Simulation summary

DFT (r2SCAN) run on NbSc5N6 in C2/m finished: width of hyperbolic range = 0.00 eV, mean interband ε2 from 800 to 2500 nm = 3.3
DFT (r2SCAN) run on ZnPt2NiSc2 in Ibam finished: width of hyperbolic range = 0.00 eV, mean interband ε2 from 800 to 2500 nm = 49
DFT (r2SCAN) run on Al3Pd2Sc2 in C2/m finished: width of hyperbolic range = 0.00 eV, mean interband ε2 from 800 to 2500 nm = 39
DFT (r2SCAN) run on YRh2Cu3 in P6/mmm finished: width of hyperbolic range = 0.00 eV, mean interband ε2 from 800 to 2500 nm = 42
DFT (r2SCAN) run on ZrTc2 in P63/mmc finished: width of hyperbolic range = 0.00 eV, mean interband ε2 from 800 to 2500 nm = 62
DFT (r2SCAN) run on Hf4SrS8 in R-3m finished: width of hyperbolic range = 1.00 eV, mean interband ε2 from 800 to 2500 nm = 0.85
DFT (r2SCAN) run on Sn2Zr6Si in P-62m finished: width of hyperbolic range = 0.00 eV, mean interband ε2 from 800 to 2500 nm = 32
r²SCAN+rVV10 run on Nb2Ra3S7 in I4/mmm finished: width of hyperbolic range = 0.59 eV, mean interband ε2 from 800 to 2500 nm = 5.3
DFT (r2SCAN) run on AlMo4Nb5 in P4/mmm finished: width of hyperbolic range = 0.00 eV, mean interband ε2 from 800 to 2500 nm = 63